{"compound": "CdCu2S3SeSi", "space_group": "No. 8", "system": "Se-site F (FSe), in the growth environment that most promotes this defect", "method": "r2SCAN with HSE06 band edges", "energy of defect formation with the Fermi level at the gap centre [eV]": 1.30}
{"compound": "Sr3Zn3Al", "space_group": "C2/m", "system": "(010) surface, ending in Sr3Zn3Al over Sr3Zn3Al", "method": "r²SCAN", "isotropic surface stress f (tensile positive) [N/m]": 0.8}
{"compound": "As3Cs5Ge", "space_group": "No. 62", "method": "r2SCAN+rVV10", "specific heat cv at 298 K [J/g·K]": 0.228}
{"compound": "Mg3N4SrTi", "space_group": "No. 88", "system": "H at an interstitial site (H_i)", "method": "r2SCAN with HSE06 band edges", "(+1/−1) charge transition level above the VBM [eV]": 2.28, "(+1/−1) charge transition level below the CBM [eV]": 1.31}
{"compound": "Ca5PdPt2", "space_group": "No. 140", "method": "r²SCAN", "unscreened plasma frequency [eV]": 2.43, "rms band velocity at the Fermi level [×10⁵ m/s]": 4.03, "product of resistivity and mean free path [×10⁻¹⁶ Ω m²]": 35.5, "smallest intraband plasma frequency [eV]": 2.25, "largest principal plasma frequency [eV]": 2.74, "ρλ product along the best axis [×10⁻¹⁶ Ω m²]": 26.7}
{"compound": "FeGaGe", "space_group": "No. 216", "method": "HSEsol", "remark": "doubtful: a missing or small moment may come from starting with too little spin, or none", "DOS near EF (about ±0.2 eV) [states/eV per atom]": 0.669, "average electron speed at the Fermi level [10⁵ m/s]": 5.571}
{"compound": "Ba2CrMoO6", "space_group": "No. 139", "method": "r2SCAN+U", "formation energy relative to the convex hull [meV/atom]": 14, "density [g cm⁻³]": 6.68}
{"compound": "GaSSc3", "space_group": "No. 62", "method": "r²SCAN", "rigidity modulus [GPa]": 50, "E-modulus [GPa]": 125}